Within r2SCAN with HSE06 band edges, Pb_Ti in macedonite (PbTiO3) (remark: further charges may be stable) is found to have an emission FWHM at 300 K for electron capture in charge state -1 of 0.64 eV.
TaPtS4 [P2/m] was studied in r2SCAN+D3(BJ), where its mean atomic volume equals 19.9 Å³/atom.
Within r²SCAN, Ho3Ir [Pnma] is found to have a second-order elastic constant C11 of 109 GPa, a second-order elastic constant C12 of 50.5 GPa, a second-order elastic constant C13 of 57.8 GPa, a second-order elastic constant C22 of 78.2 GPa, a second-order elastic constant C23 of 55.9 GPa and a second-order elastic constant C33 of 96.4 GPa.
Within r²SCAN, HfNiZn2 [Cmcm] is found to have an optical dielectric constant (real part, 633 nm) of -4.6 and an ε_2 at 633 nm of 14.